DFT results

1. AgY₃S in Pnma, No. 62: r2SCAN+rVV10 density of electronic states at εF 0.56 per eV per atom
2. Sr3InGaSi2 in Imm2: DFT-r2SCAN unscreened free-carrier plasma energy ħω_p 2.43 eV, minimum Drude plasma frequency over polarization directions 0.96 eV, energy of the lowest-lying plasmon 0.70 eV, interband transition threshold 0.59 eV, extent of the optically clear region above the plasmon energy 0.00 eV, solar-weighted absorptance of an optically thick sample 59 %
3. AuRb₅Br₄ in I4/mmm, No. 139: r2SCAN+rVV10 electron band mass 0.53 m0
4. layered lithium niobite (0001) on top of tetragonal germanium dioxide (101): r2SCAN+rVV10 shortest distance across the interface 1.94 Å
5. ordered Mg₁.₅Zn₄.₅Au in Immm, No. 71: DFT-r2SCAN distance between nearest zinc atoms 2.49 Å, nearest-neighbour bond length d(Au–Zn) 2.66 Å, nearest-neighbour bond length d(Mg–Zn) 2.82 Å
6. IrRhLa₂B₂ in P2₁, No. 4: DFT-r2SCAN theoretical density 8.59 g/cm^3, energy relative to competing phases 33 meV atom⁻¹, energy of cohesion 6.21 eV atom⁻¹, DOS(EF) 0.25 per eV per atom
7. PdZnSr₂O₅ in Cmc2₁, No. 36, missing O atom (v_O), 4a site at x = 0, y = 0.36, z = 0.68, in equilibrium with the competing phases the host would decompose into: r2SCAN with HSE06 band edges E_f(q = +1, EF = E_VBM) 0.72 eV, E_f(q = 0, EF = E_VBM) 1.82 eV
8. PaMnI₆ in C2/m, No. 12: r2SCAN+U+rVV10 shifted to the HSE06 gap refractive index at 589 nm for light polarized along b 2.07, index of refraction at 589 nm for light polarized 53° from the c-axis 2.14, index of refraction at 34° to the a-axis for a wavelength of 589 nm 2.16
9. η6-Sn₄Cu₅, (111) surface: DFT-r2SCAN E_surf 0.88 J m-2
10. Ga₂Pd₇Y in I4/mmm, No. 139: DFT-r2SCAN average imaginary part of the interband relative permittivity (800–2500 nm) 33
11. Mn₅CoO₁₂ in C2/m, No. 12, at T = 300 K: r2SCAN+U+rVV10 cubic-to-harmonic force ratio in percent at classical thermal displacements 12, four-phonon scattering as a percentage of all scattering of heat-carrying phonons 4
12. GaCuBe₂S₄ in I4̄2m, No. 121: PET-MAD-S 1.6+D3(BJ) (machine-learned potential) volume 16.2 Å³ per atom
13. Rb5PaO5 in C2/c: DFT-r2SCAN E above hull 0.0 meV atom⁻¹, energy of cohesion 4.41 eV atom⁻¹, theoretical density 4.83 g/cm^3, E_form (SOC) -2.214 eV atom⁻¹
14. In₂Sr₆AgO₆ in I4/mmm, No. 139: a learned potential, harmonic, on a structure that the potential relaxed and DFT didn't lowest Γ-point optical phonon frequency from a machine-learned potential (negative if imaginary) 35 cm⁻¹, highest Γ-point phonon frequency without LO-TO splitting (machine-learning potential) 452 cm⁻¹, lowest phonon frequency at cell-doubling wavevectors from a machine-learning potential (negative if imaginary) -53 cm⁻¹, wavenumber of the largest imaginary mode from a machine-learned force field (written as negative, 0 if absent) -53 cm⁻¹, upper limit of the phonon spectrum predicted by an ML potential 455 cm⁻¹
15. Ni₄Zr₂ScSi₄ in Immm, No. 71: DFT-r2SCAN interband ε2 at 3 eV 15, interband ε2 at 5 eV 11
16. Tl₄SIF in P2₁/m, No. 11: r2SCAN+rVV10 E above hull 42 meV atom⁻¹, energy of cohesion 3.01 eV atom⁻¹, theoretical density 7.97 g/cm^3, E_form (SOC) -0.807 eV atom⁻¹